Calculated properties

Calculations on CuRhNiSr in R3m with r2SCAN yield a volume of 20 Å³ per atom. With r2SCAN, we obtain for Pb4Al2TaZr7MgN4 in Pm an energy of formation of -0.9 eV per atom. Calculations on PbPdS2Te in C2/m with OFR2 yield a mean electron mass of 0.61 electron masses. With r²SCAN with HSE06 band edges, we obtain for a Zr_La center in TaLaBa2O6 in P21/c (in the growth that favours it most) (remark: further charges may be stable) a formation energy with Fermi level at valence band top (charge +1) of -3.63 eV.